{"formula": "rhombohedral Co2Fe7Y3", "sg": "R-3m", "xc": "DFT (r2SCAN)", "total magnetic moment [μB per formula unit]": 18.27}
{"formula": "VHfSSe3", "sg": "Pm", "xc": "DFT (PBE)", "remark": "another spin order may be lower", "net moment [μB/formula unit]": 1.13}
{"formula": "Tl6Ni5O2(PO4)4", "sg": "P-1", "xc": "r2SCAN+U", "remark": "the magnetic order is undecided", "total magnetic moment [μB per formula unit]": 2.00}
{"formula": "monoclinic V3GaO9", "sg": "C2/c", "xc": "hybrid DFT (HSE06)", "net magnetic moment [μB/formula unit]": 0.00}
{"formula": "monoclinic ZnAgBaF7", "sg": "P21/c", "xc": "DFT (r2SCAN)", "net moment per formula unit [μB]": 0.00}
{"formula": "2H-AlAuO2", "xc": "DFT (r2SCAN)", "total spin moment [μB/formula unit]": 0.00}
{"formula": "orthorhombic CrThB4", "sg": "Pbam", "xc": "DFT (r2SCAN)", "total magnetic moment per formula unit [μB]": 0.00}
{"formula": "tetragonal NaBr2F8", "sg": "I422", "xc": "DFT (r2SCAN)", "magnetic moment per formula unit [μB]": 1.00}
{"formula": "tetragonal Mn2ZnCs2Te4", "sg": "P42/nnm", "xc": "r2SCAN+rVV10", "magnetic moment per formula unit [μB]": 0.00}
{"formula": "orthorhombic Mo2V3B6", "sg": "Cmmm", "xc": "DFT (r2SCAN)", "total spin moment [μB per formula unit]": 0.00}
{"formula": "orthorhombic Cs2SiP2", "sg": "Ibam", "xc": "DFT (r2SCAN)", "magnetic moment [μB/formula unit]": 0.00}
{"formula": "monoclinic Ta6AsSe3", "sg": "P21/m", "xc": "DFT (r2SCAN)", "net magnetic moment [μB per formula unit]": 0.00}